According to r²SCAN, CoNi2Ir3 (C2/m) has an E above hull of 34 meV per atom, an energy of cohesion of 5.88 eV atom⁻¹, a total DOS at the Fermi energy of 1.01 per eV per atom, an unrenormalized Sommerfeld coefficient γ$_0$ of 14.28 mJ/(mol K²), a mass density of 16.33 g/cm³ and a SOC-corrected formation energy of 0.004 eV atom⁻¹. At the r²SCAN level, Cu1 Ga8 Pd2 (C2/m, No. 12) shows an E above hull of 59 meV per atom, an energy of cohesion of 3.39 eV atom⁻¹, a total DOS at the Fermi energy of 0.23 per eV per atom, an unrenormalized Sommerfeld coefficient γ$_0$ of 6.1 mJ/(mol K²) and a mass density of 7.41 g/cm³. At the r²SCAN level, Ga1 Ge1 Pt6 Sr2 (C2/m, No. 12) shows an E above hull of 92 meV per atom, an energy of cohesion of 5.20 eV atom⁻¹, a total DOS at the Fermi energy of 0.29 per eV per atom, an unrenormalized Sommerfeld coefficient γ$_0$ of 6.9 mJ/(mol K²), a mass density of 11.79 g/cm³ and a SOC-corrected formation energy of -0.716 eV atom⁻¹. According to PBEsol+DMFT, Nb1 Ru3 Si4 (R3, No. 146) (with the lattice vectors of NbCo$_3$Si$_4$) has an electronic specific heat coefficient C$_{el}$/T of 10.456 mJ/(mol K²). At the LDA level, BeO (P42/mnm) shows an entropy S at T = 298.15 K of 14.114 J/(mol K). Measurements on BeO (bromellite, P63mc) find a standard entropy of 3.37 cal/(mol K) (298 K). According to PET-MAD, harmonic, at constant volume, on a structure that the potential relaxed and DFT didn't, Au1 Ru1 Ta2 (P4/nmm, No. 129) has a MLIP harmonic C$_V$(298 K) of 96.4 J/(mol K). According to PBEsol+DMFT, Cr1 Ir2 Rh1 (I-4m2, No. 119) has an electronic specific heat coefficient C$_{el}$/T of 24.448 mJ/(mol K²). According to r²SCAN, LaAgSbO (P4/nmm) has an E above hull of 34 meV per atom, an energy of cohesion of 4.87 eV atom⁻¹, a total DOS at the Fermi energy of 0.26 per eV per atom, an unrenormalized Sommerfeld coefficient γ$_0$ of 2.48 mJ/(mol K²), a mass density of 7.13 g/cm³ and a SOC-corrected formation energy of -1.827 eV atom⁻¹. According to r2SCAN, harmonic, at constant volume, Al3 V1 Zr2 (R-3m, No. 166) has a C$_v$ (r2SCAN, harmonic, T = 298 K) of 133.8 J/(mol K). According to r²SCAN, Cu1 Mg6 Rh2 (P4$_2$/mnm, No. 136) has an E above hull of 45 meV per atom, an energy of cohesion of 3.07 eV atom⁻¹, a total DOS at the Fermi energy of 0.41 per eV per atom, an unrenormalized Sommerfeld coefficient γ$_0$ of 8.64 mJ/(mol K²) and a mass density of 4.57 g/cm³. At the PET-MAD, anharmonic (SCPH), at 300 K, on a structure that the potential relaxed and DFT didn't level, Bi4 S1 Se5 (C2/m, No. 12) (temperature: 300) shows an equilibrium volume at room temperature (SCPH, MLIP) of 30.87 Å³/atom and a vibrational entropy at room temperature from SCPH with a machine-learning potential of 473 J/(mol K). At the r²SCAN level, N1 Pt1 V3 (Pmmm, No. 47) shows an E above hull of 83 meV per atom, an energy of cohesion of 5.74 eV atom⁻¹, a total DOS at the Fermi energy of 0.49 per eV per atom, an unrenormalized Sommerfeld coefficient γ$_0$ of 5.80 mJ/(mol K²), a mass density of 9.95 g/cm³ and a SOC-corrected formation energy of -0.847 eV atom⁻¹. At the r²SCAN level, Y$_2$Si$_3$O$_3$N$_4$ melilite shows a constant-volume heat capacity at 50 K of 22 J/(mol K), a constant-volume heat capacity at 100 K of 70 J/(mol K), a constant-volume heat capacity at 200 K of 143 J/(mol K), a constant-volume heat capacity at 298 K of 192 J/(mol K), a constant-volume heat capacity at 600 K of 259 J/(mol K) and a constant-volume heat capacity at 1000 K of 283 J/(mol K). At the PET-OMAD-S (machine-learned potential) level, Ni1 Rh1 Si4 (P4/mmm, No. 123) shows a linear CTE α$_{avg}$ (300 K) of 9.343 ppm/K, a mode-averaged Grüneisen parameter at room temperature of 1.751, an isobaric heat capacity C$_p$ at room temperature of 130.86 J/(mol K) and an entropy S at T = 298.15 K of 132.72 J/(mol K). At the r²SCAN level, fluorite-type AuGa$_2$ shows a SC gap of 0.17 meV, a relative spread of SC gap values of 34 %, a London magnetic penetration depth of 32 nm, a coherence length of 950 nm, an electronic heat capacity coefficient renormalised by electron-phonon coupling of 3.2 mJ/(K² mol of formula units) and a Fermi-level density of states g(E$_F$) summed over spin of 0.29 per eV per atom. In experiments on it, the Sommerfeld coefficient is 2.7 mJ/(mol K²) (CaF2 type, low-temperature calorimetry). At the r²SCAN level, Cd1 Li2 Sn1 (Fm-3m, No. 225) shows an E above hull of 39 meV per atom, an energy of cohesion of 2.19 eV atom⁻¹, a total DOS at the Fermi energy of 0.30 per eV per atom, an unrenormalized Sommerfeld coefficient γ$_0$ of 2.80 mJ/(mol K²), a mass density of 5.47 g/cm³ and a SOC-corrected formation energy of -0.324 eV atom⁻¹. According to r²SCAN, Ca3Ni2Zn9 (Immm) has an E above hull of 50 meV per atom, an energy of cohesion of 2.31 eV atom⁻¹, a total DOS at the Fermi energy of 0.44 per eV per atom, an unrenormalized Sommerfeld coefficient γ$_0$ of 14.7 mJ/(mol K²) and a mass density of 5.67 g/cm³. At the PBEsol+DMFT level, Hf2 S4 Te2 V1 (C2/m, No. 12) shows an electronic specific heat coefficient C$_{el}$/T of 52.011 mJ/(mol K²). According to r2SCAN+U, Ag1 F4 Mn1 (P2$_1$/c, No. 14) has a S$_{vib}$ at 50 K of 24.6 J/(mol K), a S$_{vib}$ at 100 K of 62.4 J/(mol K), a S$_{vib}$ at 200 K of 127.2 J/(mol K), a S$_{vib}$ at 298 K of 175.8 J/(mol K), a S$_{vib}$ at 600 K of 272.4 J/(mol K) and a S$_{vib}$ at 1000 K of 346.8 J/(mol K). According to PBEsol+DMFT, Cu1 Pd2 Zr1 (I4/mmm, No. 139) has an electronic specific heat coefficient C$_{el}$/T of 3.804 mJ/(mol K²). At the r²SCAN level, Cu1 Nb2 Pd3 (P4/mmm, No. 123) shows an E above hull of 69 meV per atom, an energy of cohesion of 5.11 eV atom⁻¹, a total DOS at the Fermi energy of 0.74 per eV per atom, an unrenormalized Sommerfeld coefficient γ$_0$ of 10.50 mJ/(mol K²) and a mass density of 10.37 g/cm³. At the r²SCAN level, Co1 Hf2 Pd1 (C2/m, No. 12) shows an E above hull of 18 meV per atom, an energy of cohesion of 5.92 eV atom⁻¹, a total DOS at the Fermi energy of 0.44 per eV per atom, an unrenormalized Sommerfeld coefficient γ$_0$ of 4.12 mJ/(mol K²), a mass density of 12.72 g/cm³ and a SOC-corrected formation energy of -0.536 eV atom⁻¹. At the PBEsol+DMFT level, Co1 Ir2 Zr4 (R-3m, No. 166) (under biaxial strain of +2% in the (0001) plane, other dimensions fixed) shows an electronic specific heat coefficient C$_{el}$/T of 27.202 mJ/(mol K²). At the r²SCAN level, Cu5 Ni2 Pd1 (C2/m, No. 12) shows an E above hull of 74 meV per atom, an energy of cohesion of 4.09 eV atom⁻¹, a total DOS at the Fermi energy of 0.58 per eV per atom, an unrenormalized Sommerfeld coefficient γ$_0$ of 10.88 mJ/(mol K²) and a mass density of 9.67 g/cm³.